First-principles data

The point defect Ni<sub>Ag</sub> in monoclinic Ag<sub>2</sub>GeHgSe<sub>2</sub>Te<sub>2</sub> (space group C2) (1 in every 8 substituted) was studied in DFT-LDA (remark: doubtful), where its total magnetization of the cell equals 0.218 Bohr magnetons and its largest on-site spin moment equals 0.167 Bohr magnetons.
tetragonal Hf<sub>2</sub>InNTi (space group P4/mmm) was studied in r2SCAN meta-GGA, where its electric field gradient V<sub>zz</sub> at N equals -2.10 ×10²¹ V/m², its quadrupole asymmetry parameter for nitrogen equals 0.00, its N quadrupolar coupling constant C<sub>Q</sub> (absolute value) equals 1.04 MHz and its highest pure quadrupole resonance frequency of nitrogen equals 0.780 MHz.